DFT results

LDA run on Zr4TaC5 (I4/mmm) finished: volume of the conventional unit cell (Z = 2) = 243.3 Å³
OFR2 run on C15 HoRh2 finished: cell volume V = 409.7 Å³, number of atoms in the cell = 24